## YNiCu2 (#63)
r2SCAN meta-GGA results
nearest neighbours (Ni–Cu): 2.46 Å
nearest neighbours (Y–Ni): 2.65 Å

## BaAuSb (P63/mmc)
r2SCAN+rVV10 results
nearest neighbours (Au–Sb): 2.76 Å
nearest neighbours (Ba–Au): 3.61 Å

## TlNpCl6 (#163)
r2SCAN+rVV10 results
nearest neighbours (Np–Cl): 2.52 Å
nearest neighbours (Tl–Cl): 3.17 Å

## Y2InSi2 (#127)
r2SCAN meta-GGA results
nearest neighbours (Si–Si): 2.35 Å
nearest neighbours (In–Si): 2.89 Å
nearest neighbours (Y–Si): 2.96 Å

## NaNpOsO6 (#163)
r2SCAN meta-GGA results
nearest neighbours (Os–O): 1.95 Å
nearest neighbours (Np–O): 2.08 Å
nearest neighbours (Na–O): 2.41 Å

## Rb3PbSn2Cl9 (#164)
r2SCAN+rVV10 results
nearest neighbours (Sn–Cl): 2.72 Å
nearest neighbours (Pb–Cl): 2.82 Å
nearest neighbours (Rb–Cl): 3.55 Å

## LiPdAu2O4 (#12)
r2SCAN meta-GGA results
nearest neighbours (Au–O): 1.96 Å
nearest neighbours (Pd–O): 2.00 Å
nearest neighbours (Li–O): 2.01 Å

## Na3CrF6 (#14)
r2SCAN+U results
nearest neighbours (Cr–F): 1.91 Å
nearest neighbours (Na–F): 2.21 Å